DFT results

BaAgP (P-6m2) by PET-MAD-S 1.6 (machine-learned potential) => volume of the unit cell (Z = 1) 78.69 Å³
Co2CaAs2 (I4/mmm) by PET-OMat-S (machine-learned potential) => volume of the conventional unit cell (Z = 2) 165.0 Å³
LuVCd (Fmm2) by MACE-MPA-0 (machine-learned potential) (remark: doubtful: it relaxed to a cell whose proportions differ from the given one's by over 8%) => cell volume V (Z = 4) 254.4 Å³
RbTe2O6 (Fd-3m) by SevenNet-0 (machine-learned potential) => cell volume V (72 atoms) 1165 Å³
ordered HfTa0.25Nb0.75Re (P2/m) by SevenNet-0 (machine-learned potential) => cell volume V 224.9 Å³, number of atoms in the cell 12, volume per atom 18.74 Å³
MgSc2WN4 (P63/mmc) by r²SCAN => volume of the unit cell (Z = 2) 169.9 Å³, volume per atom 10.62 Å³
Zr2N2Te (I4/mmm) by r2SCAN+rVV10 => unit cell volume (Z = 2) 173.1 Å³, volume per atom 17.31 Å³
CuAu-I-type GaSb0.5As0.5 by r2SCAN+rVV10 => cell volume (4 atoms) 101.6 Å³, volume per atom 25.40 Å³
Ga4PN3 (P-43m) by SevenNet-l3i5+D3(BJ) (machine-learned potential) => volume of the conventional unit cell 104.5 Å³, number of formula units Z 1
Ag3SiO4 (P-43n) by r²SCAN => conventional cell volume 209.6 Å³, number of atoms in the cell 16, volume per atom 13.10 Å³
HfCoGe2 (P4/nmm) by r2SCAN+rVV10 => unit-cell volume (Z = 2) 123.6 Å³, volume per atom 15.45 Å³
CdPt3O6 (Cmmm) by r²SCAN => unit cell volume 236.7 Å³, number of formula units Z 2